Calculated properties

Yb2AlSi2 (P4/mbm) / r²SCAN / shear modulus of elasticity: 64 GPa / modulus of elasticity: 150 GPa
hexagonal Pr5Pt3Au (P63/mcm, hexagonal) / r²SCAN / shear modulus of elasticity: 9 GPa / modulus of elasticity: 26 GPa
layered antiperovskite Na4OI2 / GGA-PBE / shear modulus of elasticity: 11.9 GPa / modulus of elasticity: 30 GPa
Ruddlesden-Popper Sr3Cr2O7 (I4/mmm) / GGA-PBE / shear modulus of elasticity: 79.1 GPa / modulus of elasticity: 200 GPa
tetragonal LiAg2AuTe2 (I4122, tetragonal) / r2SCAN+rVV10 / shear modulus of elasticity: 14.1 GPa / modulus of elasticity: 38.1 GPa
orthorhombic DyBO3 (dysprosium orthoborate) (Ama2, orthorhombic) / r2SCAN+rVV10 / shear modulus of elasticity: 43 GPa / modulus of elasticity: 115 GPa
rhombohedral CoRhO2 (R-3m, rhombohedral) / r²SCAN / shear modulus of elasticity: 123 GPa / modulus of elasticity: 317 GPa
tetragonal Ti4TcSi3 (I4/mcm, tetragonal) / r²SCAN / shear modulus of elasticity: 122 GPa / modulus of elasticity: 297 GPa
hexagonal MgHfO2 (P63/mmc, hexagonal) / r²SCAN / shear modulus of elasticity: 148 GPa / modulus of elasticity: 355 GPa
WFeB (Pnma), no spin / r²SCAN / shear modulus of elasticity: 177 GPa / modulus of elasticity: 456 GPa
orthorhombic La2NiCuZn2 (Pmc21, orthorhombic) / GGA-PBE / shear modulus of elasticity: 17 GPa / modulus of elasticity: 48 GPa
triclinic Pb8BeMn8O11(BO3)7 (P1, triclinic) / r2SCAN+U / shear modulus of elasticity: 34 GPa / modulus of elasticity: 87 GPa
cubic barium difluoride (Fm-3m, cubic) / GGA-PBE / shear modulus of elasticity: 24 GPa / modulus of elasticity: 63 GPa [measured: shear modulus 25.1 GPa (frankdicksonite, 298 K), Young's modulus 65.6 GPa (295 K, Hill average of single-crystal elastic constants)]
orthorhombic KLi4Eu2P4 (Immm, orthorhombic) / r²SCAN / shear modulus of elasticity: 32.1 GPa / modulus of elasticity: 76 GPa
rhombohedral Li2BiCo3O8 (R-3m, rhombohedral) / r2SCAN+U / shear modulus of elasticity: 79 GPa / modulus of elasticity: 198 GPa
monoclinic CdSO3 (cadmium sulphite) (P21/c, monoclinic) / r²SCAN / shear modulus of elasticity: 18.6 GPa / modulus of elasticity: 49 GPa